Simulation summary

* lithium strontium indium arsenide (LiSrInAs$_2$) (space group C2/m): r2SCAN+rVV10 distance to the convex hull 81 meV/atom, cohesive energy (E$_{coh}$) 3.33 eV atom⁻¹, density ρ 4.61 g cm⁻³
* praseodymium lutetium selenide (PrLuSe$_3$) (space group Cmcm): r2SCAN+rVV10 (remark: 4f levels left out) distance to the convex hull 0.0 meV/atom, density ρ 7.06 g cm⁻³
* copper chromium rhodium selenide (CuCr$_4$RhSe$_8$) (space group F$\bar{4}$3m): DFT-r2SCAN distance to the convex hull 68 meV/atom, cohesive energy (E$_{coh}$) 3.76 eV atom⁻¹, density ρ 5.90 g cm⁻³
* gallium tin oxide (Ga$_2$SnO$_4$) (space group Ama2): DFT-r2SCAN distance to the convex hull 69 meV/atom, cohesive energy (E$_{coh}$) 4.72 eV atom⁻¹, density ρ 5.12 g cm⁻³, formation energy E$_f$ calculated with spin–orbit coupling (SOC) -1.818 eV atom⁻¹
* silver chromium oxide (AgCrO$_4$) (space group P2$_1$/c): DFT-r2SCAN distance to the convex hull 61 meV/atom, cohesive energy (E$_{coh}$) 4.16 eV atom⁻¹, density ρ 4.35 g cm⁻³
* In7GaP8 (space group F-43m): r2SCAN+rVV10 distance to the convex hull 14 meV/atom, cohesive energy (E$_{coh}$) 3.48 eV atom⁻¹, density ρ 4.70 g cm⁻³
* Pb4CdF10 (space group R-3m): DFT-r2SCAN distance to the convex hull 13 meV/atom, cohesive energy (E$_{coh}$) 3.94 eV atom⁻¹, density ρ 7.62 g cm⁻³, formation energy E$_f$ calculated with spin–orbit coupling (SOC) -2.427 eV atom⁻¹
* Ag(C$_2$H$_6$N$_2$S)(CN) (space group P$\bar{1}$): r2SCAN+rVV10 distance to the convex hull 170 meV/atom, cohesive energy (E$_{coh}$) 4.20 eV atom⁻¹, density ρ 2.39 g cm⁻³